{"compound": "TiPdGe", "space_group": "P-62m", "system": "-0.5% uniaxial strain along [11-20]", "method": "PET-OMat-S (machine-learned potential)", "lowest optical-branch frequency at the BZ center (negative for an imaginary mode) [1/cm]": 70.45}
{"compound": "SrZn₂Sb₂", "space_group": "P-3m1", "system": "zinc on the antimony site", "method": "r²SCAN+rVV10 with HSE06 band edges", "ZPL (h⁺ capture at q = -1) [eV]": 0.20, "Franck–Condon shift for hole capture at charge -1 [eV]": 0.16, "mean phonon energy of the q → q + 1 hole-capture transition with q = -1 [meV]": 11, "lower bound on the electron–phonon coupling strength (Huang–Rhys S) for hole capture at defect charge -1": 15.1, "classical nonradiative hole-trapping barrier (defect charge -1 before capture) [eV]": 0.00}
{"compound": "La₃Ni₂Cu₂Ge₂Si₂", "space_group": "Immm", "method": "r2SCAN meta-GGA", "magnitude of the Cu quadrupole coupling constant [MHz]": 2.13, "highest Cu NQR frequency [MHz]": 1.07, "V_zz(Ge) [×10²¹ V/m²]": 8.88, "η_Q(Ge)": 0.34, "magnitude of the Ge quadrupole coupling constant [MHz]": 42.1, "highest Ge NQR frequency [MHz]": 6.95}
{"compound": "Ag12GaAl6", "space_group": "R-3", "method": "r2SCAN meta-GGA", "bare plasma frequency ω_pl [eV]": 5.83, "r.m.s. Fermi speed [×10⁵ m/s]": 9.21, "ρ_0 × λ [×10⁻¹⁶ Ω m²]": 14.2, "smallest principal plasma frequency [eV]": 5.55, "ħω_p (max) [eV]": 6.36, "figure of merit ρλ along the optimal transport axis [×10⁻¹⁶ Ω m²]": 11.7}
{"compound": "ZnNi₄O₅", "space_group": "Immm", "method": "r²SCAN+U", "magnetic moment [μ_B/atom]": 0.00}
{"compound": "HgBeS₂", "space_group": "Pmn2₁", "method": "r2SCAN meta-GGA", "average ħω_LO [meV]": 30}
{"compound": "LaYMg₆", "space_group": "P-6m2", "method": "r2SCAN meta-GGA", "unscreened Drude plasma energy [eV]": 2.65, "smallest principal Drude plasma energy ħω_p [eV]": 2.56, "lowest plasmon energy [eV]": 11.10, "−ε_1/ε_2 at 633 nm": 0.53, "solar absorptivity of the opaque material [%]": 35, "visible light transmittance of a 10 nm film [%]": 27}
{"compound": "amorphous SiNO (atomic ratio Si:N:O = 40:40:20)", "system": "tellurium at the silicon position, arithmetic mean over sites", "method": "HSE06 hybrid DFT", "remark": "this method missed its lab check in oxides; a learned potential made the glass; only 1 of 6 sites gave a value", "vertical CTL (+1 → +2) vs. VBM [eV]": -0.37, "vertical CTL (+1 → +2) depth from the CBM [eV]": 5.14}
{"compound": "TlAc(SeO₄)₂", "space_group": "C2/m", "method": "r2SCAN meta-GGA", "energy above the convex hull [meV atom⁻¹]": 35, "E_coh per atom [eV atom⁻¹]": 4.27, "density [g cm⁻³]": 5.42, "DFT+SOC formation energy [eV atom⁻¹]": -1.468}
{"compound": "CaPdIO₆", "space_group": "P-31c", "method": "r2SCAN meta-GGA", "ab-plane hole mass [mₑ]": 38}
{"compound": "AlSi₂P", "space_group": "R3m", "method": "r²SCAN+rVV10", "density [g cm⁻³]": 2.33, "signed distance to the hull of all other phases (positive above) [meV atom⁻¹]": 50, "E_coh per atom [eV atom⁻¹]": 4.55}
{"compound": "tetragonal tantalum dioxide (100) grown on cubic dysprosium oxide (110)", "method": "r²SCAN+rVV10", "remark": "this method failed a lab check: work of separation", "work of interfacial separation [J m-2]": 1.32}